DFT results

r2SCAN meta-GGA gives Cu$_{3}$SeS [Ama2] a real permittivity ε′ at 633 nm of 3.1 and an imaginary part of the dielectric function at 633 nm of 1.1.